Simulation summary

Formula	Symmetry	Case	Method	Remark	Result
MgHf5N6	C2/m	H interstitial (H_i)	r2SCAN	-	binding energy of an extra hydrogen atom to the host lattice -1.50 eV; ΔV_rel(H_i) 2.9 Å3; change in total magnetic moment of the cell on adding one H atom 0.00 Bohr magnetons
norbergite-type Al3BO6	-	H interstitial (H_i)	r2SCAN	-	binding energy of an extra hydrogen atom to the host lattice -3.83 eV; ΔV_rel(H_i) 3.1 Å3; change in total magnetic moment of the cell on adding one H atom 1 Bohr magnetons
MgBeSi2N4	Pc	H interstitial (H_i)	r2SCAN	in a cell of 32 atoms	binding energy of an extra hydrogen atom to the host lattice -2.80 eV; ΔV_rel(H_i) 7.5 Å3